| formula | space group | method | distance from the electrons' edge to the other spin's [eV] | electrons' distance to the next band at their edge [eV] | holes' least distance to the next band, among the states near their edge [eV] | hole mass in the lightest direction [mₑ] | hole mass in the heaviest direction [mₑ] | distance from the holes' edge to the other spin's [eV] |
|---|---|---|---|---|---|---|---|---|
| ordered ZnTe0.875S0.125 | F-43m | a calculation of effective masses (r2SCAN on HSE06's structure, without spin-orbit coupling) | 0.00 | 1.12 | 0.00 | 0.54 | 0.54 | 0.00 |